According to PBEsol, orthorhombic HfNi<sub>4</sub>Sb<sub>4</sub>Ti<sub>2</sub> [Ama2] has an electron effective mass of 1.26 electron masses.

At the PBEsol+D4+SOC level, rhombohedral AgK<sub>4</sub>RbSb<sub>2</sub> [R-3m] shows an electron effective mass of 0.18 electron masses.